When InFe2Ba3O9 (space group P-3m1) is calculated with r²SCAN, the mean spins with what they induce (Fe) is 3.49 μB.
We ran r²SCAN+rVV10 on Y7MnCl12 (space group R-3) and found that its mean spins with what they induce (Mn) is 2 μB.